{"formula": "Nd2NiO4", "sg": "P42/ncm", "xc": "r2SCAN+U", "volume of the unit cell [Å³]": 368.5, "number of formula units Z": 4}
{"formula": "ZnHfO3", "sg": "R32", "xc": "GGA-PBEsol", "cell volume V (hexagonal axes) [Å³]": 345.3, "number of atoms in the cell": 30}